Simulation summary

| Formula | Space group | Case | Theory | Remark | Result | expt. |
|---|---|---|---|---|---|---|
| Rb2PuF7 | C2/c | - | HSE | - | calculated band gap 3.24 eV | - |
| triclinic C40H24N6O8Zn2 | P-1, no. 2 | - | r²SCAN+rVV10 | - | hole density of states mass 4.5 m_e; effective density of valence states at 300 K 2.4e+20 per cm³; distance to the next valence band 0.09 eV | - |
| tetragonal La12In3Ga | P4/mmm, no. 123 | - | r²SCAN | - | mean Bader charge (La) 0.57 e; mean Bader charge (In) -1.72 e; mean Bader charge (Ga) -1.68 e | - |
| Cu3AsSe3S | R3m | at 4 GPa | GGA-PBEsol | - | lowest optical phonon at the zone centre (negative if imaginary) 48.08 cm⁻¹ | - |
| monoclinic Li3Pu2TiS6 | C2/m, no. 12 | - | r²SCAN | - | electron mass (along b) 0.55 m_e; electron mass (at 5° from the normal to the bc plane) 0.74 m_e; electron mass (at 5° from c) 1.9 m_e | - |
| monoclinic CrCoFe6Pt2Ni6 | Cm, no. 8 | - | PET-OMat-S (machine-learned potential) | - | bulk modulus 169 GPa | - |
| monoclinic CrV3O8 | Cm, no. 8 | - | HSE | - | calculated least direct gap 0.74 eV | - |
| monoclinic Y6C3OS2 | C2/m, no. 12 | - | r²SCAN | - | field gradient Vzz (O) -0.42 ×10²¹ V/m²; field gradient's asymmetry (O) 0.92; quadrupole coupling size (O) 0.261 MHz; highest NQR line (O) 0.070 MHz; field gradient Vzz (S) 0.49 ×10²¹ V/m²; field gradient's asymmetry (S) 0.70 | - |
| LaAu3Zn4 | P4/mmm | - | r²SCAN | elastically unstable | elastic constant (C11) 91.6 GPa; elastic constant (C12) 96.4 GPa; elastic constant (C13) 89.7 GPa; elastic constant (C33) 115 GPa; elastic constant (C44) 17.4 GPa; elastic constant (C66) 5.4 GPa | - |
| La2IrIn8 | P4/mmm | 193Ir Mössbauer spectrum | r²SCAN | - | isomer shift against Ir metal (Ir) -0.76 mm/s | - |
| HfTi2Al5 | I4/mmm | - | r²SCAN | - | mean Bader basin volume (Hf) 17.1 Å³; mean Bader basin volume (Ti) 12.9 Å³; mean Bader basin volume (Al) 17.7 Å³ | - |
| tetragonal Ta4CuGe | I422, no. 97 | - | r²SCAN | metallic, and in good metals electrons carry most of the heat | electronic thermal conductivity by Wiedemann Franz at 300 K 17 W/(m K); bulk over shear modulus 1.64; longitudinal sound speed 5.21 km/s; transverse sound speed 3.02 km/s; mean sound speed 3.35 km/s; Debye temperature 394 K; minimum lattice thermal conductivity 0.97 W/(m K) | - |
| PdNi2Al | P4/mmm | -1% uniaxial strain along [001] | DFT-LDA | - | net magnetic moment 0.11 μB per atom | - |
| Na2AgSb | Cmcm | - | r²SCAN+rVV10 | - | shear modulus 17.0 GPa; Young's modulus 42.5 GPa; Poisson ratio 0.25; density 4.46 g/cm³; hydrostatic bulk modulus 27.9 GPa; universal anisotropy index 1.2 | - |
| orthorhombic Sr2DyCu2GaO7 | Ima2, no. 46 | - | r²SCAN | 4f levels left out | energy above hull 0.0 meV/atom; density 6.41 g/cm³; net moment without 4f moments 0.00 μB per formula unit | - |
| monoclinic La12Co5Ru | C2/m, no. 12 | - | r²SCAN+rVV10 | - | resistivity times mean free path along worst axis 28.3 ×10⁻¹⁶ Ω m² | - |
| CaAlSiO4F | C2/c | electrons | HSE06 + spin-orbit coupling | - | Seebeck coefficient at 300 K (doping 1e+18 per cm³) -398 μV/K; Seebeck coefficient at 300 K (doping 1e+19 per cm³) -208 μV/K; Seebeck coefficient at 300 K (doping 1e+20 per cm³) -66 μV/K | - |
| trigonal GaAlVF6 | P312, no. 149 | - | r²SCAN+U | - | electron mass (in the ab plane) 1.0 m_e; electron mass (along c) 1.4 m_e | - |
| monoclinic AlTaO4 | C2/m, no. 12 | - | r²SCAN | - | static dielectric constant 11.1 | - |
| rhombohedral KNa2IrCl6 | R3, no. 146 | - | r²SCAN+rVV10 | - | field gradient Vzz (K) 0.30 ×10²¹ V/m²; field gradient's asymmetry (K) 0.00; quadrupole coupling size (K) 0.443 MHz; highest NQR line (K) 0.221 MHz | - |
| monoclinic RbLiBaCl4 | P2_1/m, no. 11 | - | r²SCAN+rVV10 | - | electrons per atom (filled shells, Rb 4p) 6.0; band centre from the valence band top (filled shells, Rb 4p) -8.61 eV; electrons per atom (filled shells, Ba 5p) 6.0; band centre from the valence band top (filled shells, Ba 5p) -10.72 eV; electrons per atom (filled shells, Cl 3p) 5.8; band centre from the valence band top (filled shells, Cl 3p) -1.18 eV | - |
| tetragonal La2CoCu | P4/mmm, no. 123 | - | r²SCAN | - | interband ε2 (0.5 eV) 51; interband ε2 (0.75 eV) 26; interband ε2 (1 eV) 23; interband ε2 (1.25 eV) 20; interband ε2 (1.5 eV) 18; interband ε2 (2 eV) 16 | - |
| Ca2GeN2 | P42/mbc | - | r²SCAN | - | nearest neighbours (Ge–N) 1.85 Å; nearest neighbours (Ca–N) 2.38 Å | - |
| rhombohedral Ba4SrLa3Te8 | R-3m, no. 166 | - | r²SCAN+rVV10 | - | plasma frequency 3.16 eV; rms Fermi velocity 6.09 ×10⁵ m/s; resistivity times mean free path 30.7 ×10⁻¹⁶ Ω m²; lowest plasma frequency 3.15 eV; highest plasma frequency 3.16 eV; resistivity times mean free path along best axis 30.7 ×10⁻¹⁶ Ω m² | - |
| MgO | - | complex formed by a nitrogen-for-oxygen substitution and a gallium-for-magnesium substitution | HSE | Ga_Mg–N_O(+4) may not be converged; N_O(+4) may not be converged | binding energy (positive if they attract) (Fermi level at the valence band's top) -0.96 eV | - |
| cubic GeF4 | I-43m, no. 217 | - | r²SCAN+rVV10 | - | energy above hull 25 meV/atom; cohesive energy 4.07 eV/atom; density 3.37 g/cm³ | density 3.148 g/cm³ (solid) |
| tetragonal Pd7SnBi2P2 | I4/mmm, no. 139 | - | HSE | - | calculated band gap 0.00 eV | - |
| rhombohedral RbCa2NpO6 | R3, no. 146 | - | r²SCAN | - | energy above hull 92 meV/atom; cohesive energy 5.49 eV/atom; density 5.06 g/cm³; formation energy with spin-orbit coupling -2.895 eV/atom | - |
| tetragonal CaYRhAg | P4mm, no. 99 | - | r²SCAN | - | field gradient Vzz (Ca) -0.84 ×10²¹ V/m²; field gradient's asymmetry (Ca) 0.00; quadrupole coupling size (Ca) 0.827 MHz; highest NQR line (Ca) 0.177 MHz; field gradient Vzz (Y) 1.17 ×10²¹ V/m²; field gradient's asymmetry (Y) 0.00 | - |
| orthorhombic EuBe2(BO3)2 | Fddd, no. 70 | - | r²SCAN | - | electron density of states mass 0.32 m_e; effective density of conduction states at 300 K 4.5e+18 per cm³; distance to the next conduction band of its spin 0.37 eV; distance to the conduction bottom of the other spin 0.32 eV; hole density of states mass 45 m_e; effective density of valence states at 300 K 7.7e+21 per cm³ | - |
| SrTiO3 | P4mm | interstitial H, in the growth that favours it most | r²SCAN with HSE06 band edges | By its imaginary polar vibration the perfect crystal would distort at 0 K, and these numbers are for the undistorted form | formation energy with Fermi level at valence band top (charge +1) -1.22 eV; formation energy with Fermi level at valence band top (charge 0) 2.13 eV | - |
| orthorhombic FrAuS | Cmcm, no. 63 | - | r²SCAN | - | calculated band gap 1.78 eV | - |